Computed values

* CeAc(BO3)2 (C2/c): r2SCAN+U shortest B–O distance 1.37 Å, shortest Ce–O distance 2.39 Å, shortest Ac–O distance 2.57 Å